Computed values

DFT-r2SCAN predicts that Ti3RhIr2 [P4/mmm] has an imaginary dielectric function ε$_2$ (interband only) at 0.5 eV of 29, an imaginary dielectric function ε$_2$ (interband only) at 0.75 eV of 17, an imaginary dielectric function ε$_2$ (interband only) at 1 eV of 19, an imaginary dielectric function ε$_2$ (interband only) at 1.25 eV of 20, an imaginary dielectric function ε$_2$ (interband only) at 1.5 eV of 26 and an imaginary dielectric function ε$_2$ (interband only) at 2 eV of 24. r²SCAN and r²SCAN+rVV10 gives Cs3OCl [Pnma] a high-frequency dielectric constant of 3.21, an ionic dielectric constant of 6.01, a RI of 1.79, a birefringence magnitude of 0.033, a R (below E$_g$) of 0.081 and an optical polarizability of 16.9 Å³ per formula unit. DFT-r2SCAN predicts that Sr$_2$Zn$_4$In$_3$Sn [P-4m2, No. 115] has an ω$_p$ of 5.23 eV, a Fermi velocity v$_F$ (rms) of 8.77 ×10⁵ m/s, a product of resistivity and mean free path of 16.3 ×10⁻¹⁶ Ω m², a minimum plasma energy ħω_p of 4.00 eV, a maximum plasma frequency of 5.74 eV and a ρλ product along the best axis of 13.5 ×10⁻¹⁶ Ω m². r²SCAN+rVV10 gives Rb$_3$GaP$_2$ [Ibam, No. 72] an energy offset between the first and second valence bands of 0.09 eV. DFT-PBEsol predicts that PbSi$_5$C$_6$ [P-4m2, No. 115] has a K$_0$ of 197 GPa. DFT-HSE06 predicts that Sc3HfN4 [Cmmm] (remark: doubtful: it includes the strain energy of another functional's geometry) has a ΔE$_f$ of -2.13 eV per atom. DFT-r2SCAN gives ZrTiSi [P4/nmm] a volume dependence of the magnetic moment, ∂ln m/∂ln V of 1.22 and a modulus of hydrostatic compression of 136 GPa. DFT-r2SCAN predicts that Ba2SrZr2O7 [I4/mmm] (remark: has imaginary modes) has a minimum phonon frequency (negative if imaginary) of -111 cm-1, an upper limit of the phonon spectrum of 818 cm-1 and a highest LO phonon frequency at Γ of 763 cm-1. DFT-r2SCAN gives Mg$_5$Cu$_4$Ag [P4/mmm, No. 123] a Bader partial charge averaged over Mg sites of 1.55 e, a Bader partial charge averaged over Cu sites of -1.58 e and a Bader partial charge averaged over Ag sites of -1.43 e. DFT-r2SCAN predicts that the (102) surface of BaLa2ZnO5 [I4/mcm] has a VBM depth below vacuum of 4.06 eV. DFT-r2SCAN predicts that Fe$_2$PtGa [P4/mmm, No. 123] has an absorption cross section per particle volume (C$_{abs}$/V) for a small sphere immersed in water, 400 to 700 nm of 17 μm²/μm³ and an absorption cross section per particle volume (C$_{abs}$/V) for a small sphere immersed in water, 700 to 1350 nm of 4.5 μm²/μm³. r²SCAN+rVV10 predicts that In$_3$AsP$_2$ [Cc, No. 9] has an electron mass 25° off the c-axis of 0.062 m_0, a m$_n$* at 25° to the bc-plane normal of 0.062 m_0 and an effective mass of electrons along the crystallographic b axis of 0.062 m_0.